First-principles data

ordered Bi2Te1.5Se1.5 [R3m, #160], temperature: 600, bands: hse06, doping: 19 / Boltzmann transport at a constant relaxation time (r²SCAN's bands fitted to HSE06's, with spin-orbit coupling) / Seebeck coefficient at 600 K and an electron concentration of 10¹⁹ cm⁻³ in the constant relaxation time approximation -108 uV/K / conductivity effective mass m*_c for 10¹⁹ cm⁻³ n-type doping at 600 K 0.44 m0 / Fermi surface complexity factor at an electron concentration of 10¹⁹ cm⁻³ and 600 K 1.0 / doping-optimized n-type power factor at 600 K for a 10 fs scattering time 9.9 μW/(cm K²) / doping-optimised n-type power factor along the most favourable axis at 600 K for a 10 fs scattering time 18.7 μW/(cm K²) / n-type PF_best/PF_worst at 600 K and the optimal doping for the best axis 1.1